Simulation summary

BCLa4Ni2Zn2 [I4/mmm] was studied in r2SCAN+SOC (remark: doubtful: the cell and its end members may not have kept one structure), where its energy of mixing ΔE_mix (reference states: La2NiZnC and La2NiZnB, both in space group P4/mmm) equals -10.52 meV/atom.